Task: estimate the r2SCAN with HSE06 band edges result for O-site N (NO) in monoclinic scandium oxide (Wyckoff 2a (0, 0, 0), at the chemical potential limit that most favors the defect) (remark: further charges may be stable).
Answer: E_form (EF at midgap) 1.26 eV

Task: estimate the DFT-r2SCAN result for 4H-Ag (space group P63/mmc).
Answer: ħω_p,a 9.2 eV and plasma frequency ωp along c 9.2 eV
When Ag (Fm-3m) is measured, the plasma energy is 9.2 eV (optical constants) and the plasma energy is 9.17 eV (Drude fit to measured dielectric function).